LiMgCo3Sn3 (P-3m1), double counting: fixed, bands: r2scan, kelvin: 600 | r2SCAN+DMFT at 600 K with a fixed double counting, paramagnetic | charge gap of the paramagnetic DMFT solution 0.0 eV | largest dynamically screened local magnetic moment along a single axis in the paramagnetic phase (DMFT) 0.45 μB | largest unscreened (instantaneous) local moment along one axis within DMFT 1.44 μB
Mn3PdP4 (#11), double counting: fixed, bands: r2scan, kelvin: 600 | r2SCAN+DMFT at 600 K with a fixed double counting, paramagnetic | charge gap of the paramagnetic DMFT solution 0.0 eV | largest dynamically screened local magnetic moment along a single axis in the paramagnetic phase (DMFT) 0.90 μB | largest unscreened (instantaneous) local moment along one axis within DMFT 2.08 μB
Ta5NiRu6 (Immm) | PBEsol+DMFT at 600 K with a fixed double counting, paramagnetic | charge gap of the paramagnetic DMFT solution 0.0 eV | correlation-induced mass enhancement calculated with DMFT 1.11 | DMFT-calculated electronic heat capacity coefficient per f.u. 18.0 mJ/(mol K²) | equal-time local moment from DMFT 1.493 μB | long-time local moment from DMFT 0.08 μB
MnNb7S4 (P4mm), j: 0.62, double counting: fixed, bands: pbesol, kelvin: 600 | PBEsol+DMFT at 600 K with J = 0.62 eV and a fixed double counting, paramagnetic | charge gap of the paramagnetic DMFT solution 0.0 eV | correlation-induced mass enhancement calculated with DMFT 1.54 | DMFT-calculated electronic heat capacity coefficient per f.u. 38.9 mJ/(mol K²) | largest dynamically screened local magnetic moment along a single axis in the paramagnetic phase (DMFT) 1.36 μB | largest unscreened (instantaneous) local moment along one axis within DMFT 2.33 μB
Fe2Ti3N3 (#139), u: 4.6, double counting: following, bands: r2scan, kelvin: 600 | r2SCAN+DMFT at 600 K with U = 4.6 eV, paramagnetic | charge gap of the paramagnetic DMFT solution 0.0 eV
MnCoB3 (#63) | r2SCAN+DMFT at 600 K with a fixed double counting, paramagnetic | charge gap of the paramagnetic DMFT solution 0.0 eV | largest unscreened (instantaneous) local moment along one axis within DMFT 2.26 μB | largest dynamically screened local magnetic moment along a single axis in the paramagnetic phase (DMFT) 1.41 μB
Ti2Pd2In (#127), double counting: fixed, bands: r2scan, kelvin: 600 | r2SCAN+DMFT at 600 K with a fixed double counting, paramagnetic | charge gap of the paramagnetic DMFT solution 0.0 eV | correlation-induced mass enhancement calculated with DMFT 1.20 | DMFT-calculated electronic heat capacity coefficient per f.u. 12.5 mJ/(mol K²) | largest dynamically screened local magnetic moment along a single axis in the paramagnetic phase (DMFT) 0.19 μB | largest unscreened (instantaneous) local moment along one axis within DMFT 1.60 μB
Fe5Co2Al7 (#12), double counting: fixed, bands: r2scan, kelvin: 600 | r2SCAN+DMFT at 600 K with a fixed double counting, paramagnetic | charge gap of the paramagnetic DMFT solution 0.0 eV | largest dynamically screened local magnetic moment along a single axis in the paramagnetic phase (DMFT) 0.85 μB | largest unscreened (instantaneous) local moment along one axis within DMFT 1.79 μB
Nb3N (#62) | PBEsol+DMFT at 600 K with a fixed double counting, paramagnetic | charge gap of the paramagnetic DMFT solution 0.0 eV | correlation-induced mass enhancement calculated with DMFT 1.10 | DMFT-calculated electronic heat capacity coefficient per f.u. 2.7 mJ/(mol K²) | largest unscreened (instantaneous) local moment along one axis within DMFT 1.70 μB | largest dynamically screened local magnetic moment along a single axis in the paramagnetic phase (DMFT) 0.06 μB
CdVO3 (#62), j: 0.1, double counting: following, bands: pbesol, kelvin: 600 | PBEsol+DMFT at 600 K with J = 0.1 eV, paramagnetic | charge gap of the paramagnetic DMFT solution 1.0 eV | largest dynamically screened local magnetic moment along a single axis in the paramagnetic phase (DMFT) 0.92 μB | largest unscreened (instantaneous) local moment along one axis within DMFT 1.49 μB
Co2Rh (#164), double counting: fixed, kelvin: 600 | PBEsol+DMFT at 600 K with a fixed double counting, paramagnetic | charge gap of the paramagnetic DMFT solution 0.0 eV | correlation-induced mass enhancement calculated with DMFT 2.00 | DMFT-calculated electronic heat capacity coefficient per f.u. 31.6 mJ/(mol K²) | largest dynamically screened local magnetic moment along a single axis in the paramagnetic phase (DMFT) 0.80 μB | largest unscreened (instantaneous) local moment along one axis within DMFT 1.66 μB